Simulation summary

At the r2SCAN meta-GGA level, 2H-copper(I) gallium oxide shows a total spin moment of 0.00 μB/formula unit.
According to DFT (PBEsol), NbCo4Pt (F-43m) has a total spin moment of 4.58 μB/formula unit.
According to DFT (PBE), praseodymium(III) nitride (PrN) (Fm-3m) (remark: other calculations of this phase find no net moment) has a total spin moment of 1.9 μB/formula unit.
At the LDA+U level, AgMnInTe3 (P1) shows a total spin moment of 0.00 μB/formula unit.
According to r2SCAN meta-GGA, Hf2Zr3Sn3 (P63/mcm) has a total spin moment of 0.00 μB/formula unit.
According to r2SCAN meta-GGA, MnCoPtNi6 (Cm) (remark: another spin order may be lower) has a total spin moment of 10.11 μB/formula unit.
At the revTPSS level, BaVO3 (Pm-3m) shows a total spin moment of 0.90 μB/formula unit.
At the r2SCAN meta-GGA level, Ti2Co2Au (P4/mbm) shows a total spin moment of 0.00 μB/formula unit.
According to r2SCANh, TlLaOS2 (P4/nmm) has a total spin moment of 0.00 μB/formula unit.
At the r2SCAN meta-GGA level, Mg3Rh2Cu (Cmmm) shows a total spin moment of 0.00 μB/formula unit.
According to r2SCAN meta-GGA, YTiRuO6 (P21/m) has a total spin moment of 0.00 μB/formula unit.
According to r2SCAN meta-GGA, gamma-caesium lead triiodide (Pnma) has a total spin moment of 0.00 μB/formula unit.
At the r2SCAN meta-GGA level, Ba2ScHO3 (I4mm) shows a total spin moment of 0.00 μB/formula unit.
According to v2-sregTM, Mg3Mn3Se4Te2 (P3m1) (remark: not the ground state) has a total spin moment of 14.99 μB/formula unit.
At the r2SCAN meta-GGA level, Cr4C3 (Cmmm) shows a total spin moment of 0.00 μB/formula unit.
At the r2SCAN meta-GGA level, Tl2Pb2O3 (I213) shows a total spin moment of 0.00 μB/formula unit.
According to r2SCAN+rVV10, Na3LuBr6 (C2) has a total spin moment of 0.00 μB/formula unit.
At the r2SCAN+U level, V2As2O7 (I41md) shows a total spin moment of 0.00 μB/formula unit.
At the r2SCAN meta-GGA level, K3AuS (Pm-3m) shows a total spin moment of 0.00 μB/formula unit.
At the r2SCAN50 level, GdScO2 (R-3m) (remark: other calculations of this phase find no net moment) shows a total spin moment of 7.0 μB/formula unit.
According to r2SCAN meta-GGA, GeSi2N4 (P21/m) has a total spin moment of 0.00 μB/formula unit.
According to rev-vdW-DF2, Lu2NBr2 (P-3m1) has a total spin moment of 0.00 μB/formula unit.
According to r2SCANh, Fe4Sb2O9 (Pbam) has a total spin moment of 0.00 μB/formula unit.
At the HSE12 level, Li2NiBr5 (Cm) shows a total spin moment of 0.00 μB/formula unit.